Simulation summary

Ga4Si3O8 (P-1) by r2SCAN -> net magnetic moment 0.0 μB per atom
zinc-blende GaSb (F-43m), +1% biaxial strain in the (110) plane by PBEsol -> bulk modulus 48 GPa [expt.: unstrained GaSb (F-43m): bulk modulus 56.14 GPa (298 K, isothermal)]
monoclinic NaSbTe2 (Cc) by G₀W₀@r2SCAN (with r2SCAN's spin-orbit coupling added) -> calculated least direct gap by G0W0 with spin-orbit coupling 1.07 eV, calculated excess of the least direct gap over the band gap by G0W0 with spin-orbit coupling 0.12 eV
monoclinic CeCl2F6 (C2) by HSE06 -> calculated band gap 2.7 eV
CABB double perovskite, -2.25% uniaxial strain along [111] by PBEsol -> static dielectric constant 15
monoclinic HfAlF7 (P21) by r2SCAN -> net magnetic moment 0.0 μB per atom
hexagonal ordered Hf0.5Ti0.5N (P-6m2) by r2SCAN (remark: doubtful) -> mean Fermi velocity 4.085 10⁵ m/s
rhombohedral Ag3O (R-3c) by r2SCAN -> formation energy 0.0 eV per atom